With DFT (r2SCAN), we obtain for melt-quenched amorphous Si$_{33.4}$Sr$_{3.3}$O$_{49.3}$N$_{13.9}$ (remark: a learned potential made the glass) an ε$_{s}$ of 6.102.
Calculations on melt-quenched amorphous tin aluminum gallium oxide (Sn$_{0.73}$Al$_{0.15}$Ga$_{0.12}$O$_{1.865}$) with DFT (r2SCAN) (remark: a learned potential made the glass) yield an ε$_{s}$ of 14.711.
Calculations on amorphous In79Ga21 oxide with DFT (r2SCAN) (remark: a learned potential made the glass) yield an ε$_{s}$ of 16.217.
Calculations on amorphous Si66Zr23Zn11 oxide with DFT (r2SCAN) (remark: a learned potential made the glass) yield an ε$_{s}$ of 6.991.
Calculations on melt-quenched amorphous Si$_{24.6}$Y$_{14.4}$O$_{41.5}$N$_{19.5}$ with DFT (r2SCAN) (remark: a learned potential made the glass) yield an ε$_{s}$ of 10.768.
Calculations on melt-quenched amorphous Si-Ba-O (cation ratio Si:Ba = 80:20) with DFT (r2SCAN) (remark: a learned potential made the glass) yield an ε$_{s}$ of 6.143.
Calculations on melt-quenched amorphous As-Ge-Te-S (21 at.% Ge, 20 at.% Te and 10 at.% S, balance As) with DFT (r2SCAN) (remark: a learned potential made the glass) yield an ε$_{s}$ of 20.637.
With DFT (r2SCAN), we obtain for melt-quenched amorphous aluminum silicon hafnium oxide (Al$_{0.61}$Si$_{0.32}$Hf$_{0.07}$O$_{1.695}$) (remark: a learned potential made the glass) an ε$_{s}$ of 7.239.
Calculations on melt-quenched amorphous Te-As-Ge-Se (26 at.% As, 21 at.% Ge and 10 at.% Se, balance Te) with DFT (r2SCAN) (remark: a learned potential made the glass) yield an ε$_{s}$ of 18.212.
With DFT (r2SCAN), we obtain for melt-quenched amorphous aluminum titanium hafnium oxide (Al$_{0.59}$Ti$_{0.32}$Hf$_{0.09}$O$_{1.705}$) (remark: a learned potential made the glass) an ε$_{s}$ of 12.963.
With DFT (r2SCAN), we obtain for melt-quenched amorphous tantalum titanium oxide (Ta$_{0.7}$Ti$_{0.3}$O$_{2.35}$) (remark: a learned potential made the glass) an ε$_{s}$ of 22.808.
Calculations on amorphous Hf57Si35Ta8 oxide with DFT (r2SCAN) (remark: a learned potential made the glass) yield an ε$_{s}$ of 12.085.
Calculations on melt-quenched amorphous IWO (In:W = 88:12) with DFT (r2SCAN) (remark: a learned potential made the glass) yield an ε$_{s}$ of 17.652.
With DFT (r2SCAN), we obtain for amorphous (HfO<sub>2</sub>)<sub>0.591</sub>(Al<sub>2</sub>O<sub>3</sub>)<sub>0.136</sub>(ZrO<sub>2</sub>)<sub>0.273</sub> (remark: a learned potential made the glass) an ε$_{s}$ of 18.145.
Calculations on melt-quenched amorphous boron lithium aluminum oxide (B$_{0.37}$Li$_{0.32}$Al$_{0.31}$O$_{1.18}$) with DFT (r2SCAN) (remark: a learned potential made the glass) yield an ε$_{s}$ of 6.308.
Calculations on amorphous Ta54Si18Hf17Al11 oxide with DFT (r2SCAN) (remark: a learned potential made the glass) yield an ε$_{s}$ of 13.130.
Calculations on melt-quenched amorphous SiC$_{0.156}$N$_{0.406}$ (mass density 2.445 g cm⁻³) with DFT (r2SCAN) (remark: a learned potential made the glass) yield an ε$_{s}$ of 14.522.
Calculations on amorphous Zr<sub>0.57</sub>Hf<sub>0.43</sub>O<sub>1.106</sub>N<sub>0.596</sub> with DFT (r2SCAN) (remark: a learned potential made the glass) yield an ε$_{s}$ of 26.412.
Calculations on melt-quenched amorphous Si$_{27.7}$Ba$_{10.2}$O$_{55.3}$N$_{6.8}$ with DFT (r2SCAN) (remark: a learned potential made the glass) yield an ε$_{s}$ of 8.530.
With DFT (r2SCAN), we obtain for melt-quenched amorphous aluminum niobium hafnium oxide (Al$_{0.61}$Nb$_{0.22}$Hf$_{0.17}$O$_{1.805}$) (remark: a learned potential made the glass) an ε$_{s}$ of 13.427.
With DFT (r2SCAN), we obtain for melt-quenched amorphous Te-Ge-Se (34 at.% Ge and 24 at.% Se, balance Te) (remark: a learned potential made the glass) an ε$_{s}$ of 21.638.
Calculations on melt-quenched amorphous Si$_{31.8}$La$_{4.4}$Al$_{4}$O$_{26.9}$N$_{32.9}$ with DFT (r2SCAN) (remark: a learned potential made the glass) yield an ε$_{s}$ of 9.583.
With DFT (r2SCAN), we obtain for melt-quenched amorphous (B$_{0.56}$Al$_{0.44}$)$_{2}$O$_{3}$ (remark: a learned potential made the glass) an ε$_{s}$ of 5.604.
With DFT (r2SCAN), we obtain for amorphous Al75P18Ge7 oxide (remark: a learned potential made the glass) an ε$_{s}$ of 7.262.